{"compound": "ZnSc4Hf(AsO4)6", "space_group": "Imm2", "method": "r2SCAN", "magnetic moment [μB per formula unit]": 0.00}
{"compound": "tetragonal Ir7Si", "space_group": "P4/mmm", "method": "r2SCAN", "net magnetic moment [μB/formula unit]": 0.00}
{"compound": "cubic InAu2Ho", "space_group": "Fm-3m", "method": "HSEsol", "remark": "another spin order may be lower", "net moment per formula unit [μB]": 3.35}
{"compound": "orthorhombic CuGeO3", "method": "r²SCANh", "remark": "in its own antiferromagnetic order", "magnetic moment [μB/formula unit]": 0.00}
{"compound": "trigonal GaNiTlF6", "space_group": "P312", "method": "PBEsol", "remark": "another spin order may be lower", "total magnetic moment per formula unit [μB]": 2.00}
{"compound": "rhombohedral In3O3N", "space_group": "R3m", "method": "r2SCAN", "total spin moment per formula unit [μB]": 0.00}
{"compound": "CsCo2Se2", "space_group": "I4/mmm", "method": "PBEsol+SOC", "remark": "other calculations of this phase find no net moment", "magnetic moment [μB/formula unit]": 1.72}
{"compound": "Ca2PF", "space_group": "R-3m", "method": "r2SCAN", "total spin moment [μB/formula unit]": 0.00}